Simulation summary

Compound & Symmetry & System & Functional & Remark & Result \\
\hline
monoclinic TiPdAu6 & C2/m, No. 12 & Cd on the Pd site (CdPd), substitution level 1/4 & DFT (PBEsol) & - & energy of substitution -0.2 eV \\
trigonal Ni2Pd5Cu4Au & P-3m1, No. 164 & - & r2SCAN+DMFT at 600 K with a fixed double counting & - & share of the density of states projected onto magnetic ions at the poorer gap edge in dynamical mean-field theory (0 if there is no gap or a wide band sets it) 0.00 % \\
monoclinic RhPdGa2 & C2/m, No. 12 & - & r2SCAN meta-GGA & - & imaginary part of the interband dielectric function at 0.5 eV 68; imaginary part of the interband dielectric function at 0.75 eV 32; imaginary part of the interband dielectric function at 1 eV 21; imaginary part of the interband dielectric function at 1.25 eV 18; imaginary part of the interband dielectric function at 1.5 eV 20; imaginary part of the interband dielectric function at 2 eV 18 \\
SnGe3Te4 & R3m & - & r2SCAN with spin–orbit coupling & The undoped crystal's own electrons and holes change the coefficient by 10 μV/K or more up to 10¹⁸ per cm³ at 300 K, up to 10¹⁹ at 600 K and up to 10¹⁹ at 900 K, and the second set's often at heavier doping and lower temperature too. Those values hang on the gap, and on giving electrons and holes the same relaxation time. r2SCAN usually makes a gap too narrow. HSE06 gives these bands a gap of 0.17 eV & undoped thermopower S at 300 K with relaxation time inversely proportional to the DOS 197 μV K⁻¹; undoped thermopower S at 600 K with relaxation time inversely proportional to the DOS 108 μV K⁻¹; undoped thermopower S at 900 K with relaxation time inversely proportional to the DOS 75 μV K⁻¹ \\